Sc2SbTe (R3m); r²SCAN+rVV10; lightness in the CIE L*a*b* color space: 70; a* value: -4; CIE b*: 3; chroma C*: 5
tetragonal In2Al2P3As (P-4m2, no. 115); DFT-PBEsol; minimum optical phonon frequency ω_min at the Γ point (imaginary modes negative): 49.32 cm^-1
rhombohedral Mg3ZrCu4 (R-3m, no. 166); DFT (r2SCAN); C_abs/V of a small sphere in water (400–700 nm): 21 μm²/μm³; C_abs/V of a small sphere in water (700–1350 nm): 4.4 μm²/μm³
orthorhombic Ta3O7F (Cmmm, no. 65); hybrid DFT (HSE06); high-frequency dielectric constant ε_∞: 4.69; n: 2.17; birefringence Δn: 0.369; sub-bandgap reflectance: 0.136; α_e: 17.5 Å³ per formula unit
tetragonal LaPd2Zn4 (P42/mnm, no. 136); DFT (r2SCAN); real part of the dielectric constant at a wavelength of 633 nm: -5.0; ε″(633 nm): 20
Fe2Pt9Zn (P4/mmm); DFT (r2SCAN); Fermi-level density of states g(E_F) in the presence of SOC: 0.78 per eV per atom; binding energy per atom relative to free atoms (SOC included): 5.06 eV/atom
rhombohedral Y2H4S (R-3m, no. 166); r²SCAN + SOC; E_g (r2SCAN+SOC): 1.50 eV
tetragonal TaO2 (100) on monoclinic Mg3P2O8 (011); r²SCAN+rVV10 with HSE06 band edges (remark: this method failed a lab check: a barrier's change between two metals on one substrate); n-type Schottky barrier height: 2.78 eV; p-type Schottky barrier height: 4.47 eV
tetragonal La2Pd4CuSi3 (P-4m2, no. 115); DFT (r2SCAN) (remark: metallic, and in good metals electrons carry most of the heat); Pugh's ratio B/G: 3.66; compressional wave velocity: 4.73 km/s; transverse acoustic velocity: 2.12 km/s; average acoustic velocity: 2.39 km/s; Debye temperature (Θ_D): 269 K; minimal lattice thermal conductivity (k_min): 0.72 W m⁻¹ K⁻¹
rhombohedral Sc2SnN (R-3m, no. 166); DFT (r2SCAN); electric field gradient (EFG) V_zz at scandium nuclei: 1.03 ×10²¹ V/m²; EFG asymmetry parameter η at the Sc site: 0.00; Sc quadrupolar coupling magnitude: 5.50 MHz; highest zero-field quadrupole resonance frequency of the Sc nuclei: 1.18 MHz; electric field gradient (EFG) V_zz at tin nuclei: -34.0 ×10²¹ V/m²; EFG asymmetry parameter η at the Sn site: 0.00
tetragonal Ti4O5 (I4/m, no. 87), Cd_Ti, 25% Cd doping; DFT-PBEsol; density of states N(E) averaged over approximately E_F ± 0.4 eV: 0.427 states/eV per atom
orthorhombic Al4SnO7 (Pmn21, no. 31), Sn_i; r²SCAN with HSE06 band edges (remark: further charges may be stable); ZPL of the conduction-band-to-defect transition (initial charge state +2): 2.74 eV; Franck-Condon shift d_FC for capture of an electron by a center of charge +2: 2.09 eV; mean phonon energy of the q → q − 1 electron-capture transition with q = +2: 19 meV; lower bound on the Huang–Rhys factor S for electron capture in charge state +2: 108.0; classical activation energy for non-radiative electron capture by a centre of charge +2: 0.05 eV